First-principles data

Formula & Space group & Theory & Remark & Result \\
\hline
ordered Hf$_{0.5}$Zr$_{0.5}$O$_2$ & P$\bar{4}$m2 & PET-OMAD-S (machine-learned potential) & - & volume of the conventional unit cell (6 atoms) 65.85 Å³ \\
orthorhombic V$_3$WSi$_2$ & Fmm2 & PET-OMAD-S (machine-learned potential) & - & volume of the conventional unit cell (24 atoms) 317.9 Å³ \\
monoclinic Sc$_7$Ti$_{22}$TaW$_3$N$_{33}$ & Cm & r²SCAN & - & volume of the conventional unit cell 1311 Å³; number of formula units Z 2 \\
tetragonal Mo$_2$Be & I4/mcm & r²SCAN & - & volume of the conventional unit cell (Z = 4) 155.6 Å³ \\
Ba2Pt4GaGe3 & P-4m2 & r²SCAN & - & volume of the conventional unit cell (10 atoms) 209.4 Å³ \\
tetragonal MgMnPt$_2$N & P4/mmm & MACE-MPA-0 (machine-learned potential) & not the ground state & volume of the conventional unit cell 69.35 Å³; number of formula units Z 1; volume per atom 13.87 Å³ \\
monoclinic KTiVF$_6$ & C2/c & r2SCAN+U & - & volume of the conventional unit cell (36 atoms) 580.0 Å³; volume per atom 16.11 Å³ \\
CsCuO & Cmcm & r2SCAN+rVV10 & - & volume of the conventional unit cell (Z = 4) 302.2 Å³ \\
cubic Cu & Fm$\bar{3}$m & r²SCAN & - & volume of the conventional unit cell 45.88 Å³; number of atoms in the cell 4 \\
hexagonal Ba$_2$CaGa$_6$ & P6/mmm & r²SCAN & - & volume of the conventional unit cell 242.3 Å³; number of atoms in the cell 9 \\
hexagonal LaRu$_3$Ni$_2$ & P6/mmm & GGA-PBEsol & - & volume of the conventional unit cell 93.72 Å³; number of atoms in the cell 6 \\
tetragonal MnFePdNi & P4mm & GGA-PBEsol & - & volume of the conventional unit cell (Z = 1) 49.92 Å³; volume per atom 12.48 Å³ \\